First-principles data

Cs2ScInF6 in Fm-3m was studied in G0W0@r²SCAN, where its minimum direct band gap E_g (G0W0 on r2SCAN) equals 7.18 eV and its energy difference between the lowest direct and fundamental quasiparticle gaps (G₀W₀, r²SCAN starting point) equals 0.32 eV.

When GeO2 (P42/mnm) is measured, the band gap is 4.68 eV (rutile). rutile germanium dioxide was studied in G0W0@r²SCAN, where its minimum direct band gap E_g (G0W0 on r2SCAN) equals 4.50 eV and its energy difference between the lowest direct and fundamental quasiparticle gaps (G₀W₀, r²SCAN starting point) equals 0.00 eV.

Within G0W0@r²SCAN, CdZnSi2P4 in I-4 (start: r²SCAN) is found to have a minimum direct band gap E_g (G0W0 on r2SCAN) of 2.25 eV and an energy difference between the lowest direct and fundamental quasiparticle gaps (G₀W₀, r²SCAN starting point) of 0.00 eV.

Within G0W0@r²SCAN, trigonal Cd4Sb2O9 in P-3c1 (start: r²SCAN) is found to have a minimum direct band gap E_g (G0W0 on r2SCAN) of 2.68 eV and an energy difference between the lowest direct and fundamental quasiparticle gaps (G₀W₀, r²SCAN starting point) of 0.19 eV.